| Compound | Symmetry | System | Functional | Result |
|---|---|---|---|---|
| Fe$_3$Al$_2$Ge | P$\bar{3}$m1 | double counting: fixed, bands: pbesol, kelvin: 600 | PBEsol+DMFT at 600 K with a fixed double counting | minimum of the magnetic-ion character at the VBM and at the CBM (DMFT, 0 if gapless or if the gap is set by a wide band) 0.00 %; mean persistent Fe moment (DMFT) 0.45 Bohr magnetons |
| PdBe$_5$ | F$\bar{4}$3m | - | r²SCAN | average vibrational frequency of the palladium atoms 164 cm⁻¹; average vibrational frequency of the beryllium atoms 503 cm⁻¹ |